Simulation summary

[HSE06+SOC] Cu1 O1 Sc1 Se1 (P4/nmm), valence-band holes: S (900 K, doping 1e+18 cm⁻³) = 753 μV/K, S (900 K, doping 1e+19 cm⁻³) = 554 μV/K, S (900 K, doping 1e+20 cm⁻³) = 357 μV/K, S (900 K, doping 1e+21 cm⁻³) = 167 μV/K
[HSE06] F6 Li1 Rb1 Zn1 (P312), +0.75% uniaxial strain along [0001]: min. optical phonon freq. at Γ (imag. as negative) = -441.2 cm-1
[r2SCAN+rVV10] a-TiBaSiBiOx (Ti:Ba:Si:Bi = 62:19:12:7) (remark: a learned potential made the glass): harmonic cV at 100 K = 0.210 J g⁻¹ K⁻¹, harmonic cV at 150 K = 0.312 J g⁻¹ K⁻¹, harmonic cV at 200 K = 0.393 J g⁻¹ K⁻¹, harmonic cV at 250 K = 0.454 J g⁻¹ K⁻¹, harmonic cV at room temperature = 0.500 J g⁻¹ K⁻¹, harmonic cV at 400 K = 0.561 J g⁻¹ K⁻¹
[r2SCAN] wurtzite ZnO (P63mc): electronic dielectric permittivity εel (r2SCAN meta-GGA) = 4.38 [measured: electronic permittivity = 3.7]
[HSE06] chalcopyrite cadmium germanium phosphide (I-42d), manganese substitutional on germanium: (0/-) acceptor level above the valence band = 0.39 eV, (0/-) acceptor level below the conduction band = 1.28 eV, (-/2-) double acceptor level above the valence band = 0.88 eV, (-/2-) double acceptor level below the conduction band = 0.79 eV
[r2SCAN] BaZnIn2Al (I-4m2): magnitude of e²qQ/h at the Zn site = 10.4 MHz, highest pure quadrupole resonance frequency of zinc = 3.13 MHz, In-site Vzz = -2.46 ×10²¹ V/m², In-site field-gradient asymmetry parameter = 0.16, magnitude of e²qQ/h at the In site = 46.0 MHz, highest pure quadrupole resonance frequency of indium = 7.65 MHz
[PET-OMAD-S (machine-learned potential)] Hg1 Mg3 Se4 (P-43m): Voigt–Reuss–Hill shear modulus = 12.22 GPa, E_VRH = 33.73 GPa, C11 = 55.72 GPa, C12 = 42.14 GPa, C44 = 18.11 GPa, Poisson's ratio from the Hill-averaged bulk and shear moduli = 0.380
[r2SCAN] Nb2 Ti5 (C2/c): E_form = 0.08 eV per atom
[r2SCAN] Al1 Ta2 Zn1 (Amm2): absorption cross section per unit volume of a small sphere in water from 400 to 700 nm = 12 μm²/μm³, absorption cross section per unit volume of a small sphere in water from 700 to 1350 nm = 5.3 μm²/μm³
[r2SCAN] Ga2 O8 V3(001) surface (Cmce), Ga termination above 2 O and, on the other side, V2O4 termination above Ga: mean specific surface energy = 1.21 J/m², average tensile surface stress (τ11 + τ22)/2 = 0.8 N/m
[r2SCAN+rVV10] Si(100) (Fd-3m)/SrMoO4(001) (I4_1/a): work of interfacial separation = 0.89 J/m², shortest film–substrate distance = 1.76 Å, interface dipole potential = 1.68 eV
[HSE06] Mn2 Se6 Ti1 (P-3m1), on the lattice of TiMn2S6: density of states within about 0.2 eV of the Fermi energy = 0.261 states/eV per atom, electron spin polarization in an energy window around EF = 67.08 %, largest single-site spin moment (m_max) = 3.489 Bohr magnetons
[r2SCAN+rVV10] Bi4 Br2 Ru1 (C2/m): Ru-site Vzz = -3.69 ×10²¹ V/m², Ru-site field-gradient asymmetry parameter = 0.51, magnitude of e²qQ/h at the Ru site = 41.0 MHz, highest pure quadrupole resonance frequency of ruthenium = 11.8 MHz
[r2SCAN] Ca1 Pd1 Pt8 Sr2 (R-3m): 450 nm reflectance = 53 %, 550 nm reflectance = 60 %, 633 nm reflectance = 63 %, 650 nm reflectance = 64 %
[PBEsol+DMFT at 600 K with a fixed double counting] Cr4GaGeC2 (P63/mmc), double counting: fixed, bands: pbesol, kelvin: 600: spectral weight on magnetic ions normalised to the total at the poorer edge of the DMFT energy gap, assigned 0 if there is no gap or a broad band sets it = 0.00 %
[HSE06] zinc blende magnesium selenide (F-43m): calculated minimum direct band gap = 3.622 eV [measured: band gap = 4.05 eV (zinc blende, 300 K)]
[r2SCAN+rVV10 with HSE06 band edges] barium tritelluride (P-42_1m), selenium substitutional on tellurium, site 4e at 0.2 0.7 0.5, in the growth that favours it most: formation energy at the VBM for charge state 0 = 0.16 eV, formation energy at the VBM for charge state -1 = 1.90 eV, formation energy at the VBM for charge state -2 = 3.54 eV
[r2SCAN+rVV10] Br6 H1 U1 (P-1): me* = 26.00 m_0
[r2SCAN] Yb2Ru2O7 (Fd-3m): 450 nm reflectance = 22 %, 550 nm reflectance = 24 %, 633 nm reflectance = 27 %, 650 nm reflectance = 26 %
[phonons at Γ and the response to a field (r2SCAN)] alpha-ruthenium tetraphosphide (P2_1/c), temperature: 600, bands: hse06, carriers: holes, doping: 19: static dielectric constant used in AMSET = 19.7, effective polar phonon energy = 36 meV
[HSE06] B2 barium selenide: calculated smallest valence-to-conduction band separation at the same k-point = 2.25 eV, calculated Eg (with SOC) = 2.04 eV [measured: BaSe (NaCl type, Fm-3m): band gap = 3.42 eV (single crystal, 2 K, indirect, X conduction band to Gamma valence band); BaSe (phase not stated): smallest direct gap = 3.66 eV (2 K, at X)]
[PBEsol] Ge2 Hf1 Ni1 (Pmn2_1), +3% biaxial strain in the (100) plane: average volume per atom = 16.2 A^3/atom
[HSE06] Ag1 Hf1 K1 Se1 Te2 (P2_1/m), potassium vacancy: (0/-) acceptor level above the valence band = 0.03 eV, (0/-) acceptor level below the conduction band = 0.59 eV
[r2SCAN] Ca3 Mg2 Zn2 (C2/m): modulus of elasticity in shear = 14.7 GPa, elastic modulus (E) = 38.2 GPa, Poisson's coefficient ν = 0.30, density ρ = 2.63 g/cc, bulk modulus of elasticity = 31.8 GPa, universal anisotropy = 2.3